Calculated properties

- YSc5In3 (space group P63/mcm, No. 193): DFT-r2SCAN TC 154 K, mean-field ordering temperature 243 K, paramagnetic Curie temperature θp 243 K, bandwidth of the spin-wave dispersion 177 meV
- EuPt4B (space group P6/mmm, No. 191): r²SCAN+U TC 34 K, mean-field ordering temperature 43 K, bandwidth of the spin-wave dispersion 4.8 meV
- Ni2Ir (space group Cmcm): DFT-r2SCAN TC 408 K, mean-field ordering temperature 570 K, paramagnetic Curie temperature θp 551 K, bandwidth of the spin-wave dispersion 876 meV
- In2CrVO6 (space group R3): r²SCAN+U TC 17 K, mean-field ordering temperature 39 K, paramagnetic Curie temperature θp 33 K, bandwidth of the spin-wave dispersion 20 meV, spin-wave stiffness 8.1 meV Å², Aex 0.14 pJ/m
- Na4MnSbO6 (space group P1, No. 1): r²SCAN+U TC 2.6 K, mean-field ordering temperature 3.9 K, paramagnetic Curie temperature θp 3.9 K, bandwidth of the spin-wave dispersion 1.1 meV, spin-wave stiffness 1.8 meV Å², Aex 0.02 pJ/m
- Ca2ScIrO6 (space group C2/m, No. 12): DFT-r2SCAN TC 214 K, mean-field ordering temperature 280 K, paramagnetic Curie temperature θp 280 K, bandwidth of the spin-wave dispersion 105 meV
- Pd3Pt5 (space group P4/mmm, No. 123): DFT-r2SCAN TC 181 K, mean-field ordering temperature 229 K, paramagnetic Curie temperature θp 228 K, bandwidth of the spin-wave dispersion 601 meV
- Li4MnI6F (space group F-43m, No. 216): DFT-r2SCAN TC 206 K, mean-field ordering temperature 258 K, paramagnetic Curie temperature θp 258 K, bandwidth of the spin-wave dispersion 45 meV